Computed values

FeAl [P4/mmm], at 300 K; DFT-r2SCAN (remark: metallic, and in good metals electrons carry most of the heat; the lattice part leaves out scattering by electrons, so may be too high); lattice thermal conductivity κL 10 W/(m K); kL (no isotope scattering) 10 W/(m K); lattice thermal conductivity at a grain size of 100 nm 8.1 W/(m K); lattice thermal diffusivity (D_lat) 3.5 mm²/s; ρc_v 2.90 MJ/(m³ K); heat-capacity-weighted relative anharmonic linewidth (% of phonon frequency) 6.8
CsRbCa₂Bi₂ [P4mm], at 600 kelvin; r2SCAN+rVV10; κph ∥ a 0.81 W/(m K); LTC along the b-axis 0.81 W/(m K); κph ∥ c 0.33 W/(m K)
Cu₃In₃O₈ [P2₁/c], at 600 kelvin; DFT-r2SCAN; lattice thermal conductivity κL 3.9 W/(m K); kL (no isotope scattering) 3.9 W/(m K); lattice thermal conductivity at a grain size of 100 nm 2.9 W/(m K); lattice thermal diffusivity (D_lat) 1.2 mm²/s; ρc_v 3.20 MJ/(m³ K); heat-capacity-weighted relative anharmonic linewidth (% of phonon frequency) 4.4
aeschynite-type CaTa₂O₆, at 600 kelvin; DFT-r2SCAN; κph ∥ a 2.4 W/(m K); LTC along the b-axis 5.0 W/(m K); κph ∥ c 2.1 W/(m K)
RbLuSe₂ [R3̄m], at 300 kelvin; r2SCAN+rVV10; lattice thermal conductivity κL 3.4 W/(m K); kL (no isotope scattering) 3.5 W/(m K); lattice thermal conductivity at a grain size of 100 nm 2.6 W/(m K); lattice thermal diffusivity (D_lat) 2.5 mm²/s; ρc_v 1.39 MJ/(m³ K); heat-capacity-weighted relative anharmonic linewidth (% of phonon frequency) 1.2
Ca₂BiScO₆ [P2₁/c], at 600 kelvin; DFT-r2SCAN; κph ∥ a 2.2 W/(m K); LTC along the b-axis 2.2 W/(m K); κph ∥ c 2.4 W/(m K)
BaMg₂S₃ [Immm], at 300 kelvin; DFT-r2SCAN; lattice thermal conductivity κL 3.4 W/(m K); kL (no isotope scattering) 3.4 W/(m K); lattice thermal conductivity at a grain size of 100 nm 2.4 W/(m K); lattice thermal diffusivity (D_lat) 2.1 mm²/s; ρc_v 1.64 MJ/(m³ K); heat-capacity-weighted relative anharmonic linewidth (% of phonon frequency) 2.9
NiCo(TeO₃)₂ [C2], at 600 kelvin; r2SCAN+U; κph ∥ a 1.8 W/(m K); LTC along the b-axis 0.93 W/(m K); κph ∥ c 1.4 W/(m K)
Cu₂InAlSe₃S [P1], at 300 kelvin; DFT-r2SCAN; lattice thermal conductivity κL 4.8 W/(m K); kL (no isotope scattering) 4.9 W/(m K); lattice thermal conductivity at a grain size of 100 nm 2.0 W/(m K); lattice thermal diffusivity (D_lat) 2.8 mm²/s; ρc_v 1.73 MJ/(m³ K); heat-capacity-weighted relative anharmonic linewidth (% of phonon frequency) 2.8
BiMnS2Cl [Pnma], at 300 K; DFT-r2SCAN; lattice thermal conductivity κL 1.4 W/(m K); kL (no isotope scattering) 1.4 W/(m K); lattice thermal conductivity at a grain size of 100 nm 1.1 W/(m K); lattice thermal diffusivity (D_lat) 0.81 mm²/s; ρc_v 1.72 MJ/(m³ K); heat-capacity-weighted relative anharmonic linewidth (% of phonon frequency) 4.7
BiAlRuO6 [P42nm], at 600 K; DFT-r2SCAN; lattice thermal conductivity κL 5.5 W/(m K); kL (no isotope scattering) 5.5 W/(m K); lattice thermal conductivity at a grain size of 100 nm 3.8 W/(m K); lattice thermal diffusivity (D_lat) 1.6 mm²/s; ρc_v 3.42 MJ/(m³ K); heat-capacity-weighted relative anharmonic linewidth (% of phonon frequency) 2.8
BaLa₂Se₄ [Pnma], at 600 kelvin; r2SCAN+rVV10; κph ∥ a 0.63 W/(m K); LTC along the b-axis 1.1 W/(m K); κph ∥ c 0.69 W/(m K)
LiTaO2 [P63/mmc], at 600 K; DFT-r2SCAN; lattice thermal conductivity κL 11 W/(m K); kL (no isotope scattering) 11 W/(m K); lattice thermal conductivity at a grain size of 100 nm 9.0 W/(m K); lattice thermal diffusivity (D_lat) 2.7 mm²/s; ρc_v 4.05 MJ/(m³ K); heat-capacity-weighted relative anharmonic linewidth (% of phonon frequency) 4.7
CrSnF4 [C2/c], at 300 K; r2SCAN+U; lattice thermal conductivity κL 2.0 W/(m K); kL (no isotope scattering) 2.0 W/(m K); lattice thermal conductivity at a grain size of 100 nm 1.8 W/(m K); lattice thermal diffusivity (D_lat) 0.81 mm²/s; ρc_v 2.52 MJ/(m³ K); heat-capacity-weighted relative anharmonic linewidth (% of phonon frequency) 5.1
gamma-eucryptite (LiAlSiO4) [Pc], at 600 K; DFT-r2SCAN; lattice thermal conductivity κL 4.0 W/(m K); kL (no isotope scattering) 4.0 W/(m K); lattice thermal conductivity at a grain size of 100 nm 3.3 W/(m K); lattice thermal diffusivity (D_lat) 1.3 mm²/s; ρc_v 3.11 MJ/(m³ K); heat-capacity-weighted relative anharmonic linewidth (% of phonon frequency) 3.5
Ca₄LuO(BO₃)₃ [Cm], at 300 kelvin; DFT-r2SCAN; lattice thermal conductivity κL 1.8 W/(m K); ρc_v 2.34 MJ/(m³ K)
MgPdPt2O6 [Cmmm], at 300 K; DFT-r2SCAN; lattice thermal conductivity κL 30 W/(m K); kL (no isotope scattering) 30 W/(m K); lattice thermal conductivity at a grain size of 100 nm 14 W/(m K); lattice thermal diffusivity (D_lat) 11 mm²/s; ρc_v 2.69 MJ/(m³ K); heat-capacity-weighted relative anharmonic linewidth (% of phonon frequency) 1.0
NdS₂ [P2₁/c], at 600 kelvin; DFT-r2SCAN; κph ∥ a 1.5 W/(m K); LTC along the b-axis 1.7 W/(m K); κph ∥ c 1.6 W/(m K)
BeZnSi2As4 [I-4], at 300 K; DFT-r2SCAN; κph ∥ a 40 W/(m K); LTC along the b-axis 40 W/(m K); κph ∥ c 36 W/(m K)
In₄Sb₂S₉ [P3̄c1], at 300 kelvin; DFT-r2SCAN; κph ∥ a 1.1 W/(m K); LTC along the b-axis 1.1 W/(m K); κph ∥ c 1.4 W/(m K)
Ni₄GeSi₃ [P2₁/m], at 600 kelvin; DFT-r2SCAN (remark: metallic, and in good metals electrons carry most of the heat; by PBEsol, their part is 74 W/(m K) at 300 K; the lattice part leaves out scattering by electrons, so may be too high); lattice thermal conductivity κL 3.9 W/(m K); kL (no isotope scattering) 4.0 W/(m K); lattice thermal conductivity at a grain size of 100 nm 3.1 W/(m K); lattice thermal diffusivity (D_lat) 1.2 mm²/s; ρc_v 3.28 MJ/(m³ K); heat-capacity-weighted relative anharmonic linewidth (% of phonon frequency) 2.6
Ti₅Si₄ [Pnma], at 600 kelvin; DFT-r2SCAN (remark: metallic, and in good metals electrons carry most of the heat; the lattice part leaves out scattering by electrons, so may be too high); κph ∥ a 5.3 W/(m K); LTC along the b-axis 4.0 W/(m K); κph ∥ c 5.0 W/(m K)
luzonite-type InGa₃P₄, at 300 kelvin; DFT-r2SCAN; lattice thermal conductivity κL 61 W/(m K); kL (no isotope scattering) 64 W/(m K); lattice thermal conductivity at a grain size of 100 nm 14 W/(m K); lattice thermal diffusivity (D_lat) 36 mm²/s; ρc_v 1.69 MJ/(m³ K); heat-capacity-weighted relative anharmonic linewidth (% of phonon frequency) 0.46
Co₂O₃ [Pbca], at 300 kelvin; r2SCAN+U; lattice thermal conductivity κL 61 W/(m K); kL (no isotope scattering) 62 W/(m K); lattice thermal conductivity at a grain size of 100 nm 26 W/(m K); lattice thermal diffusivity (D_lat) 19 mm²/s; ρc_v 3.19 MJ/(m³ K); heat-capacity-weighted relative anharmonic linewidth (% of phonon frequency) 0.30
half-Heusler ThPtSn, at 300 kelvin; DFT-r2SCAN; lattice thermal conductivity κL 4.1 W/(m K); kL (no isotope scattering) 4.2 W/(m K); lattice thermal conductivity at a grain size of 100 nm 2.9 W/(m K); lattice thermal diffusivity (D_lat) 2.6 mm²/s; ρc_v 1.55 MJ/(m³ K); heat-capacity-weighted relative anharmonic linewidth (% of phonon frequency) 1.3
SrPbGeO₄ [P2₁2₁2₁], at 300 kelvin; DFT-r2SCAN; κph ∥ a 1.5 W/(m K); LTC along the b-axis 1.4 W/(m K); κph ∥ c 1.7 W/(m K)
RbScS₂ [R3̄m], at 300 kelvin; DFT-r2SCAN; κph ∥ a 5.1 W/(m K); LTC along the b-axis 5.1 W/(m K); κph ∥ c 3.7 W/(m K)
NaInW₂O₈ [P2/c], at 600 kelvin; DFT-r2SCAN; κph ∥ a 1.2 W/(m K); LTC along the b-axis 1.6 W/(m K); κph ∥ c 3.0 W/(m K)
CaMg₃₀VO₃₂ [P4/mmm], at 300 kelvin; r2SCAN+U; lattice thermal conductivity κL 30 W/(m K); kL (no isotope scattering) 31 W/(m K); lattice thermal conductivity at a grain size of 100 nm 13 W/(m K); lattice thermal diffusivity (D_lat) 9.1 mm²/s; ρc_v 3.25 MJ/(m³ K); heat-capacity-weighted relative anharmonic linewidth (% of phonon frequency) 0.81
fergusonite LuNbO₄, at 300 kelvin; DFT-r2SCAN; lattice thermal conductivity κL 4.9 W/(m K); kL (no isotope scattering) 4.9 W/(m K); lattice thermal conductivity at a grain size of 100 nm 3.7 W/(m K); lattice thermal diffusivity (D_lat) 1.9 mm²/s; ρc_v 2.65 MJ/(m³ K); heat-capacity-weighted relative anharmonic linewidth (% of phonon frequency) 2.5
Mg₃V₂O₈ [Cmce], at 300 kelvin; DFT-r2SCAN; lattice thermal conductivity κL 9.5 W/(m K); kL (no isotope scattering) 9.5 W/(m K); lattice thermal conductivity at a grain size of 100 nm 6.0 W/(m K); lattice thermal diffusivity (D_lat) 3.5 mm²/s; ρc_v 2.69 MJ/(m³ K); heat-capacity-weighted relative anharmonic linewidth (% of phonon frequency) 1.4
PdF₄ [Fdd2], at 600 kelvin; DFT-r2SCAN; lattice thermal conductivity κL 1.9 W/(m K); kL (no isotope scattering) 1.9 W/(m K); lattice thermal conductivity at a grain size of 100 nm 1.6 W/(m K); lattice thermal diffusivity (D_lat) 0.61 mm²/s; ρc_v 3.11 MJ/(m³ K); heat-capacity-weighted relative anharmonic linewidth (% of phonon frequency) 5.5